Computed values

With r2SCAN with HSE06 band edges, we obtain for a Ni-on-Sc substitution in Sc₃GaO₆ (space group #148) (in the growth limit that most favours this defect) an E_form (EF at midgap) of 0.53 eV. Calculations on As on P's site in In2AsP (space group P-4m2) (in the growth that favours it most) with r2SCAN+rVV10 with HSE06 band edges yield an E_form (EF at midgap) of -0.04 eV. Calculations on an O-on-S substitution in 1T-TiS₂ (in the growth limit that most favours this defect) with r2SCAN+rVV10 with HSE06 band edges yield an E_form (EF at midgap) of 0.46 eV. With r2SCAN with HSE06 band edges, we obtain for a P-on-C substitution in 2H-SiC (in the growth limit that most favours this defect) (remark: further charges may be stable) an E_form (EF at midgap) of 1.67 eV.